Compound	Symmetry	Functional	Spherically averaged electron mobility μ_n (300 K) [cm² V⁻¹ s⁻¹]	in-plane (basal) electron mobility at 300 K [cm² V⁻¹ s⁻¹]	Mobility of electrons parallel to the c axis at T = 300 K [cm² V⁻¹ s⁻¹]	μ_p at 300 K (isotropic average) [cm² V⁻¹ s⁻¹]	Basal-plane μ_p at 300 K [cm² V⁻¹ s⁻¹]	Hole mobility parallel to c at T = 300 K [cm² V⁻¹ s⁻¹]
CsNa2Sb	R3m	PBEsol on HSE06 bands + spin-orbit coupling	326.0	339.8	298.4	29.78	41.99	5.351